DFT results

triclinic Ba2Co(SeO3)3 (P-1) was studied in r2SCAN+U, where its unit cell volume (30 atoms) equals 498.9 Å³.